Simulation summary

Ti3O4 (No. 42)
functional: r²SCAN+U
calculated least direct gap: 0.31 eV

monoclinic Cu2SiS3
functional: r2SCAN
largest longitudinal e: 0.20 C/m²
largest longitudinal d: 1.3 pC/N
largest shear d: 1.8 pC/N
size of hydrostatic d: 1.7 pC/N
largest longitudinal g: 15.5 mV m/N
largest thickness coupling k2: 0.2 %

Hf3VO8 (C2/m)
functional: PBE0
calculated gap between filled and empty levels: 3.538 eV
largest spin moment on one atom: 0.881 μB

CsRbAu2O4 (No. 38)
functional: PBEsol
energy of formation: -0.84 eV per atom

Zr3SnB (Cmcm)
functional: r2SCAN
mean interband ε2 from 800 to 2500 nm: 18

BiScSe3 (No. 160)
functional: r²SCAN+rVV10 and r²SCAN
strongest infrared line: 202 cm-1
strongest infrared line's intensity: 1103 km/mol
total infrared intensity: 2255 km/mol
highest polar longitudinal frequency: 279 cm-1

alpha-PbO (No. 129)
functional: HSE06 + SOC
undoped Seebeck coefficient with scattering by density of states (900 K): -982 μV/K

ZrTaC (No. 160), fixed TiTaC cell
functional: mBEEF
resistivity times mean free path, ρλ (in the basal plane): 10.81 10⁻¹⁶ Ω m²
resistivity times mean free path, ρλ (along c): 8.224 10⁻¹⁶ Ω m²